Computed values

| Crystal | Space group | Method | Wavelength (dip in reflectance) [nm] | Reflectance (dip in reflectance) [%] |
|---|---|---|---|---|
| C2Sc2W | C2/c, monoclinic | r2SCAN | 510 | 33 |
| AgZnZr4 | P4/mmm, tetragonal | r2SCAN | 570 | 54 |
| Ga3La3RhSi2 | P-62m, hexagonal | r2SCAN | 460 | 51 |
| Al6La2PdSi4 | R-3m, rhombohedral | r2SCAN | 500 | 46 |